crystal, symmetry, theory, remark, result
B2NAs, R3m, PBE, -, "volume of the unit cell (hexagonal axes, 12 atoms) 119.2 Å³"
double perovskite Ba2YSbO6, -, WC, -, volume of the unit cell 600.9 Å³; number of atoms in the cell 40; volume per atom 15.02 Å³
CsNaF2, R-3m, PET-MAD-S 1.6+D3(BJ) (machine-learned potential), -, cell volume V (hexagonal axes) 222.8 Å³; number of formula units Z 3; volume per atom 18.57 Å³
HfTaSb2, P21, PET-OMat-S (machine-learned potential), -, cell volume V 169.6 Å³; number of formula units Z 2
ordered CsAgSe0.5Te0.5, P-6m2, MACE-MPA-0 (machine-learned potential), -, unit-cell volume 219.4 Å³; number of atoms in the cell 6
InGa3AsSb3, R3m, PET-OMat-S (machine-learned potential), -, volume of the unit cell (hexagonal axes) 721.8 Å³; number of formula units Z 3; volume per atom 30.07 Å³
ZrSnGe2O8, P2/m, PBEsol, -, volume of the unit cell 131.6 Å³; number of atoms in the cell 12
CuInGaO4, R3m, r²SCAN+U, -, conventional cell volume (hexagonal axes) 242.6 Å³; number of formula units Z 3
TaNbO5, Cm, PBEsol, -, unit cell volume (14 atoms) 247.8 Å³
SnO2, P3221, r2SCAN, -, unit cell volume 150.5 Å³; number of atoms in the cell 9; volume per atom 16.73 Å³
La2Pt2Ag3, C2/m, r2SCAN, -, unit cell volume (14 atoms) 310.5 Å³
Ta, Cccm, HSE06, -, volume of the conventional unit cell 222.2 Å³; number of atoms in the cell 12
MgGa3, Pm-3m, PET-OMat-S (machine-learned potential), -, unit cell volume (Z = 1) 75.53 Å³
BaMgSi, P4/nmm, r2SCAN, -, unit-cell volume 169.9 Å³; number of atoms in the cell 6; volume per atom 28.32 Å³
ordered Hf0.5Zr0.5O2, Cmmm, MACE-MPA-0+D3(BJ) (machine-learned potential), -, unit-cell volume 154.3 Å³; number of atoms in the cell 12
Fe3CoNi, R3m, PET-OMat-S (machine-learned potential), not the ground state, conventional cell volume (hexagonal axes) 170.8 Å³; number of atoms in the cell 15
Ti2AgAl3, Cmmm, EAM (force field), doubtful: it relaxed to a cell whose proportions differ from the given one's by over 8%, cell volume V (Z = 2) 208.9 Å³
t-ZrO2, -, r²SCAN+SOC, -, volume of the conventional unit cell (6 atoms) 67.78 Å³
CoNi2Sn4, R-3m, PBEsol, -, "unit cell volume (hexagonal axes, Z = 3) 375.7 Å³; volume per atom 17.89 Å³"
CuAu-ordered Ga2AsP, -, PET-OMAD-S (machine-learned potential), -, conventional cell volume 85.48 Å³; number of formula units Z 1; volume per atom 21.37 Å³
TaGe, F-43m, optB88-vdW, -, unit cell volume (Z = 4) 201.1 Å³
MgCa2F6, P-31m, PBEsol, -, unit cell volume (Z = 1) 120.4 Å³
LaSF, Pnma, HSE06, -, volume of the conventional unit cell (12 atoms) 272.6 Å³
hexagonal Li3P, -, PET-OMat-S (machine-learned potential), -, unit-cell volume (Z = 2) 116.9 Å³; volume per atom 14.61 Å³